MoTe2 (001) (P21/m) on top of AlGaN2 (010) (Pmc21) [wurtzite (10-10)]
functional: r2SCAN+rVV10
smallest cross-interface atomic separation: 3.07 angstrom
interface dipole barrier: -0.284 eV

Bi2SiO5 (C2/c)
functional: r²SCAN
electron effective mass for density of states calculations: 1.6 m0
effective conduction band density of states (300 K): 5.2e+19 per cm³
CB1–CB2 separation: 0.28 eV
effective mass of holes: 5.5 m0
m*_DOS,h: 9.3 m0
N_v at 300 K: 7.1e+20 per cm³

CoRuSi4 (R-3m), under 5 GPa pressure
functional: AM05
density of states within about 0.4 eV of the Fermi energy: 0.387 states/eV per atom

Ca2SSe (R-3m), p-type conduction
functional: HSE06+SOC
900 K Seebeck coefficient when doped to 1e+18 carriers per cubic centimeter: 643 μV K⁻¹
900 K Seebeck coefficient when doped to 1e+19 carriers per cubic centimeter: 446 μV K⁻¹
900 K Seebeck coefficient when doped to 1e+20 carriers per cubic centimeter: 258 μV K⁻¹
900 K Seebeck coefficient when doped to 1e+21 carriers per cubic centimeter: 114 μV K⁻¹

ScPdAl3 (Pnma)
functional: r²SCAN
spectral extent of optical hyperbolicity: 0.00 eV
mean imaginary dielectric constant ε₂ due to interband transitions at wavelengths of 800 to 2500 nm: 38

YF3 (Cmcm), at 600 K
functional: r²SCAN
frequency at which the normalised accumulated lattice thermal conductivity for 100 nm crystallites reaches 50%: 105 cm^-1
frequency at which the normalised accumulated lattice thermal conductivity for 100 nm crystallites reaches 90%: 250 cm^-1

O3TiV (R-3)
functional: HSE
formation energy per atom: -2.98 eV atom⁻¹

Pr2(HPO3)3·H2O (P21/c)
functional: r²SCAN
remark: 4f levels left out
energy above the convex hull: 29 meV per atom
ρ_calc: 3.71 g/cm^3

Im-3m V(111) on P-3m1 SrMg2N2(0001)
functional: r2SCAN+rVV10
remark: this method failed a lab check: work of separation
work of separation per unit area: 2.55 J m⁻²

CuFSrTe (P4/nmm), Te_F, optimal growth conditions for forming the defect
functional: r2SCAN with HSE06 band edges
formation energy at the VBM for charge state 0: 4.12 eV
formation energy at the VBM for charge state -1: 4.33 eV

Ca2GeMg2Si (P21/m)
functional: GGA-PBEsol
ΔE vs. Pmc21 order: 0.077 meV per atom

Ca4In2O (001) surface (I41/amd), t_film = 6.8 Å
functional: HISS
calculated bandgap: 0.00 eV